DFT results

HSE12s gives CaAg5In [I-4m2] a conventional cell volume of 292.0 Å³, a number of atoms in the cell of 14 and a volume per atom of 20.86 Å³. CHGNet 0.3.0 (machine-learned potential) gives A15 Mo3Sn a conventional cell volume of 135.3 Å³ and a number of formula units Z of 2. r2SCAN+D3(BJ)-ATM predicts that KIrS2 [R-3m] has a conventional cell volume (hexagonal axes) of 236.2 Å³, a number of atoms in the cell of 12 and a volume per atom of 19.68 Å³. rVV10 gives InSb3STe5 [Cm] a conventional cell volume of 648.3 Å³ and a number of formula units Z of 2. PET-MAD-S 1.6 (machine-learned potential) gives InGaAl2N4 [Cm] a conventional cell volume of 189.3 Å³ and a number of formula units Z of 2. HSE06 gives MnPt5 [P4/mmm] (remark: not the ground state) a conventional cell volume of 91.23 Å³ and a number of atoms in the cell of 6. r2SCAN gives CoAl2 [Cmmm] a conventional cell volume of 149.6 Å³, a number of atoms in the cell of 12 and a volume per atom of 12.46 Å³. r2SCAN+rVV10 gives wurtz-kesterite Li2ZnSnSe4 a conventional cell volume (16 atoms) of 390.9 Å³ and a volume per atom of 24.43 Å³.